DFT results

MnOF (Pna2₁, No. 33) / r2SCAN+U / magnetic moment 4.00 μB/formula unit
HgCdTeS (I2₁2₁2₁, No. 24) / r2SCAN+rVV10 / magnetic moment 0.00 μB/formula unit